{"formula": "Zr4CuAu3AlGa3", "sg": "R3m", "xc": "r2SCAN+SOC", "unit cell volume (hexagonal axes) [Å³]": 713.0, "number of atoms in the cell": 36}